Calculated properties

Rh(111) on ThO2(110) (fluorite structure) / r2SCAN+rVV10 (remark: this method failed a lab check: a work of adhesion's change between two substrates) / work of separation: 1.25 J/m^2 / adhesion energy W_ad (capped at twice the metal's surface energy): 1.25 J/m^2 / Young–Dupré contact angle: 122 deg
tetragonal MgF2(100)/layered antiperovskite Na4OI2(001) interface / r2SCAN+rVV10 / work of separation: 0.437 J/m^2 / shortest distance across the interface: 2.28 Å / potential step due to the interface dipole: 0.859 eV
Im-3m Mo(100) on P42/nmc ZrO2(001), fit 2 / r2SCAN+rVV10 (remark: this method failed a lab check: work of separation) / work of separation: 2.39 J/m^2
fcc Ag(100)/tetragonal Cu2HgSiTe4(001) interface / r2SCAN+rVV10 (remark: this method failed a lab check: work of separation) / work of separation: 0.965 J/m^2
cubic GaSb(110)/stannite Cu2CdSnTe4(001) interface, coincidence cell 2 / r2SCAN+rVV10 / work of separation: 0.321 J/m^2 / shortest distance across the interface: 2.61 Å / potential step due to the interface dipole: -0.508 eV
cubic Ba2MgWO6(111)/tetragonal La2Pd2O5(110) interface / r2SCAN+rVV10 / work of separation: 2.04 J/m^2 / shortest distance across the interface: 2.25 Å / potential step due to the interface dipole: -0.72 eV
TiO2(100) [P42/mnm]/tetragonal NiF2(100) interface / r2SCAN+rVV10 / work of separation: 2.27 J/m^2 / shortest distance across the interface: 1.97 Å / potential step due to the interface dipole: -0.534 eV
zinc-blende ZnTe(110)/zircon-type HfSiO4(100) interface / r2SCAN+rVV10 / work of separation: 0.664 J/m^2 / shortest distance across the interface: 2.07 Å / potential step due to the interface dipole: 0.144 eV